DFT results

AlSiP (R3m)
functional: diffusion Monte Carlo on cohesion (with LDA's fixed nodes, against r²SCAN)
cohesive energy correction ΔE_coh from diffusion quantum Monte Carlo: -0.01 eV atom⁻¹